Simulation summary

trigonal MoSiO<sub>2</sub> (P3m1, #156), at 4 GPa
functional: PBEsol+DMFT
largest lasting moment of a d shell in the paramagnet: 0.072 μB
largest instantaneous moment of a d shell: 1.617 μB
mass enhancement of the quasiparticles: 1.093

hexagonal TiZnSn (P6<sub>3</sub>/mmc, #194), on the lattice of TiZnAl
functional: PBEsol+DMFT
largest lasting moment of a d shell in the paramagnet: 0.434 μB
largest instantaneous moment of a d shell: 1.762 μB
mass enhancement of the quasiparticles: 1.349

trigonal W<sub>2</sub>MoSiC<sub>4</sub> (P3m1, #156), P3m1 order with 10% unlike pairs
functional: PBEsol+DMFT
largest lasting moment of a d shell in the paramagnet: 0.289 μB
largest instantaneous moment of a d shell: 1.762 μB
mass enhancement of the quasiparticles: 1.086

hexagonal MgNiP (P-6m2, #187)
functional: PBEsol+DMFT
largest lasting moment of a d shell in the paramagnet: 0.036 μB
largest instantaneous moment of a d shell: 0.939 μB
mass enhancement of the quasiparticles: 1.156

trigonal NbAlN<sub>2</sub> (P3m1, #156)
functional: PBEsol+DMFT
largest lasting moment of a d shell in the paramagnet: 0.143 μB
largest instantaneous moment of a d shell: 1.635 μB
mass enhancement of the quasiparticles: 1.112

trigonal HfMoSi<sub>2</sub>C<sub>4</sub> (P3m1, #156)
functional: PBEsol+DMFT
largest lasting moment of a d shell in the paramagnet: 0.231 μB
largest instantaneous moment of a d shell: 1.739 μB
mass enhancement of the quasiparticles: 1.184

hexagonal V<sub>4</sub>C<sub>2</sub>AsSe (P-6m2, #187)
functional: PBEsol+DMFT
largest lasting moment of a d shell in the paramagnet: 0.268 μB
largest instantaneous moment of a d shell: 1.819 μB
mass enhancement of the quasiparticles: 1.276

trigonal Hf<sub>3</sub>CrAl<sub>2</sub>C<sub>2</sub> (P3m1, #156), neutral nitrogen interstitial defect, 32-atom cell
functional: PBEsol+DMFT
largest lasting moment of a d shell in the paramagnet: 0.954 μB
largest instantaneous moment of a d shell: 2.225 μB

rhombohedral Mg<sub>3</sub>Y<sub>2</sub>Cu (R-3m, #166), iron on the copper site, 1 in 4
functional: PBEsol+DMFT
largest lasting moment of a d shell in the paramagnet: 2.476 μB
largest instantaneous moment of a d shell: 2.663 μB

Fe7Re6 (R-3m)
functional: PBEsol+DMFT
largest lasting moment of a d shell in the paramagnet: 0.753 μB
largest instantaneous moment of a d shell: 1.924 μB
mass enhancement of the quasiparticles: 1.573

LaPdGeN (P4/nmm)
functional: PBEsol+DMFT
largest lasting moment of a d shell in the paramagnet: 0.023 μB
largest instantaneous moment of a d shell: 0.737 μB
mass enhancement of the quasiparticles: 1.012

orthorhombic Fe<sub>6</sub>CoPtNi<sub>4</sub> (Amm2, #38)
functional: PBEsol+DMFT
largest lasting moment of a d shell in the paramagnet: 2.195 μB
largest instantaneous moment of a d shell: 2.570 μB

RbCrS2O8 (P-3), +3.6% shear strain between [0001] and [1-100]
functional: PBEsol+DMFT
largest lasting moment of a d shell in the paramagnet: 2.945 μB
largest instantaneous moment of a d shell: 3.077 μB

Fe2Pd4CuPt (Cmmm), at 4 GPa
functional: PBEsol+DMFT
largest lasting moment of a d shell in the paramagnet: 2.972 μB
largest instantaneous moment of a d shell: 3.079 μB

tetragonal RhNi<sub>3</sub> (I4/mmm, #139)
functional: PBEsol+DMFT
largest lasting moment of a d shell in the paramagnet: 0.270 μB
largest instantaneous moment of a d shell: 1.234 μB
mass enhancement of the quasiparticles: 1.812

PdCuSbO (P4/nmm)
functional: PBEsol+DMFT
largest lasting moment of a d shell in the paramagnet: 0.331 μB
largest instantaneous moment of a d shell: 0.847 μB
mass enhancement of the quasiparticles: 1.557

Pt2Ni (I4/mmm), (100) surface, 6.8 Å film
functional: PBEsol+DMFT
largest lasting moment of a d shell in the paramagnet: 0.799 μB
largest instantaneous moment of a d shell: 1.075 μB

monoclinic Pt<sub>5</sub>Ni<sub>7</sub> (C2/m, #12), (0 0 1) facet, 11.0 Å film
functional: PBEsol+DMFT
largest lasting moment of a d shell in the paramagnet: 0.820 μB
largest instantaneous moment of a d shell: 1.060 μB

tetragonal CaCo<sub>4</sub>As<sub>2</sub> (P4<sub>2</sub>/mnm, #136), (1 0 0) facet, 14.4 Å film
functional: PBEsol+DMFT
largest lasting moment of a d shell in the paramagnet: 1.013 μB
largest instantaneous moment of a d shell: 1.634 μB
mass enhancement of the quasiparticles: 2.099

triclinic MnHgC<sub>4</sub>N<sub>4</sub>Se<sub>4</sub> (P1, #1), sulfur on the selenium site, 1 in 8
functional: PBEsol+DMFT
largest lasting moment of a d shell in the paramagnet: 4.708 μB
largest instantaneous moment of a d shell: 4.740 μB

PdNi3 (C2/m)
functional: PBEsol+DMFT
largest lasting moment of a d shell in the paramagnet: 0.446 μB
largest instantaneous moment of a d shell: 1.045 μB
mass enhancement of the quasiparticles: 2.607

tetragonal KCoO<sub>2</sub> (P4/nmm, #129)
functional: PBEsol+DMFT
remark: not the ground state
largest lasting moment of a d shell in the paramagnet: 3.651 μB
largest instantaneous moment of a d shell: 3.690 μB

Ti3Mo2Co (P4/mmm), (110) surface, 8.7 Å film
functional: PBEsol+DMFT
largest lasting moment of a d shell in the paramagnet: 0.263 μB
largest instantaneous moment of a d shell: 1.854 μB
mass enhancement of the quasiparticles: 1.232

Ta2Cr (P4/nmm)
functional: PBEsol+DMFT
largest lasting moment of a d shell in the paramagnet: 0.324 μB
largest instantaneous moment of a d shell: 2.015 μB
mass enhancement of the quasiparticles: 1.144